DFT results

formula & symmetry & functional & bare Drude plasma energy [eV] & minimum unscreened ħω_p over polarizations [eV] & lowest plasmon energy [eV] & energy width of the transparent range above the plasmon [eV] & −Re(ε)/Im(ε) at a wavelength of 633 nm & absorptance averaged over the solar spectrum in the opaque limit [%] \\
\hline
Pt$_{2}$La$_{3}$ & R$\bar{3}$m & r²SCAN+rVV10 & 3.32 & 2.84 & 2.95 & 0.00 & 0.66 & 40 \\